Calculated properties

Q: What does r2SCAN give for tetragonal Pt₂MnMo [P4/mmm]?
A: The interband ε_2 averaged over 800–2500 nm is 52.

Q: What does r2SCAN give for monoclinic PdSc₆As₂S₃ [C2/m]?
A: The interband ε_2 averaged over 800–2500 nm is 26.

Q: What does r2SCAN give for orthorhombic ZnPt₃Rh [Cmcm]?
A: The interband ε_2 averaged over 800–2500 nm is 66.

Q: What does r2SCAN+rVV10 give for monoclinic Sn₅TeSe₅ [C2/m]?
A: The interband ε_2 averaged over 800–2500 nm is 15.

Q: What does r2SCAN give for tetragonal Au₂PdFe [P4/mmm]?
A: The interband ε_2 averaged over 800–2500 nm is 39.

Q: What does r2SCAN give for tetragonal Ir₃NiY₂P₄ [P-4m2]?
A: The interband ε_2 averaged over 800–2500 nm is 28.

Q: What does r2SCAN give for tetragonal Au₂RhFe [P4mm]?
A: The interband ε_2 averaged over 800–2500 nm is 46.

Task: estimate the r2SCAN result for tetragonal Ga₄AuRh₅ [P4/mmm].
Answer: interband ε_2 averaged over 800–2500 nm 29

Task: estimate the r2SCAN result for tetragonal PtIrTiMg [I-4m2].
Answer: interband ε_2 averaged over 800–2500 nm 25

Q: What does r2SCAN give for monoclinic Nb₂Y₂C₃ [C2/m]?
A: The interband ε_2 averaged over 800–2500 nm is 21.

Task: estimate the r2SCAN result for TiV4W5 [P4/mmm].
Answer: interband ε_2 averaged over 800–2500 nm 27

Q: What does r2SCAN give for tetragonal Al₂Ir₃Sc [P4/mmm]?
A: The interband ε_2 averaged over 800–2500 nm is 31.

Q: What does r2SCAN give for orthorhombic CuBaAs₂ [Cmcm]?
A: The interband ε_2 averaged over 800–2500 nm is 13.

Task: estimate the r2SCAN result for tetragonal Zn₂Ir₄FeZr [P4/mmm].
Answer: interband ε_2 averaged over 800–2500 nm 23

Task: estimate the r2SCAN result for hexagonal GaNb₄SiC₂ [P-6m2].
Answer: interband ε_2 averaged over 800–2500 nm 37

Task: estimate the r2SCAN result for tetragonal Al₈PtY₂ [P4/mmm].
Answer: interband ε_2 averaged over 800–2500 nm 23

Task: estimate the r2SCAN result for orthorhombic Cu₄PtPd₂ [Immm].
Answer: interband ε_2 averaged over 800–2500 nm 41

Q: What does r2SCAN give for tetragonal Nb₂TaSb [P4₂/mmc]?
A: The interband ε_2 averaged over 800–2500 nm is 47.

Task: estimate the r2SCAN result for rhombohedral ZnPd₈Y₃ [R3m].
Answer: interband ε_2 averaged over 800–2500 nm 42

Task: estimate the r2SCAN result for monoclinic Bi₂SnPd₈ [C2/m].
Answer: interband ε_2 averaged over 800–2500 nm 40